formula & symmetry & theory & remark & magnetic moment [μB per formula unit] \\
\hline
AgCoI$_3$N & P$\bar{3}$1m, #162 & r2SCAN+U+rVV10 & - & 0.00 \\
Ti6Be2BC6 & R-3m & PBEsol & - & 0.00 \\
ZrTiTe4 & P2/m & r2SCAN+D4 & - & 0.00 \\
Co$_4$Pt$_4$Ni$_5$Rh intermetallic & Pm, #6 & BEEF-vdW & another spin order may be lower & 12.01 \\
Mg3Fe9O15N & R3m & HSE06 & - & 25.00 \\
Al$_2$CsSbTe$_2$ & P$\bar{4}$m2, #115 & optB86b-vdW & - & 0.00 \\
Co$_4$HfAl$_3$ intermetallic & Im$\bar{3}$m, #229 & LDA & - & 0.00 \\
Th$_2$Pb intermetallic & I4/mmm, #139 & r2SCAN & - & 0.00 \\
TiNbMn$_4$ intermetallic & R3m, #160 & r2SCAN & - & 4.00 \\
ZrWB2 & Amm2 & PBE & - & 0.00 \\
MnFePd2Ni4 & Pmm2 & r2SCAN & another spin order may be lower & 10.46 \\
KBa7Fe2Ti3Nb3O24 & P3m1 & r2SCAN+U & the magnetic order is undecided & 0.00 \\
holmium nickel silicide (HoNiSi) & Pnma, #62 & PBE & 4f moments left out & 0.00 \\
cerium phosphide (CeP$_2$) & P2$_1$/c, #14 & r2SCAN+rVV10 & the magnetic order is undecided & 1.0 \\
NaVS2 & C2/m & r2SCAN & the magnetic order is undecided & 2.0 \\
calcium zirconium oxide (CaZrO) & P3m1, #156 & r2SCAN & the magnetic order is undecided & 0.05 \\
F$_{10}$HN$_3$O$_{16}$P$_2$Zr$_4$ & P1, #1 & r2SCAN & - & 0.00 \\
MgCrF5 & C2/c & PBE+U & - & 3.00 \\
cerium rhenium ruthenium boride (CeReRuB$_6$) & Imm2, #44 & r2SCAN & - & 0.00 \\
CoCrP$_3$PdSr & P2$_1$/m, #11 & r2SCAN & - & 0.00 \\
zirconium titanium oxide (ZrTi$_3$O$_8$) & I$\bar{4}$2d, #122 & HSE06+D3 & - & 0.00 \\
nickel titanium sulfide (NiTi$_4$S$_8$) & F$\bar{4}$3m, #216 & r2SCAN & - & 0.00 \\
copper titanium oxide (CuTiO$_3$) & Pnma, #62 & PBEsol & another spin order may be lower & 1.0 \\
TiCl2 & Fm-3m & LDA & another spin order may be lower & 2.00 \\
CrGdH$_{12}$N$_6$ & R$\bar{3}$, #148 & r2SCAN+rVV10 & - & 10.0 \\
Y$_{10}$PdAl$_3$ intermetallic & P6$_3$/mmc, #194 & r2SCAN & - & 2.30 \\
TlCuCl2F & I4/mcm & r2SCAN & - & 0.00 \\
zirconium tantalum boride (ZrTa$_4$B$_{10}$) & R$\bar{3}$m, #166 & r2SCAN & - & 0.00 \\
niobium tungsten oxide (NbWO$_5$) & P4/n, #85 & r2SCAN+U & - & 0.00 \\
Rb2BiCuCl6 & I4/m & HSEsol & - & 0.00 \\
CsZnPH4Br4 & Pnma & r2SCAN & - & 0.00 \\
sodium phosphide (Na$_3$P) & Pmmn, #59 & r2SCAN & - & 0.00 \\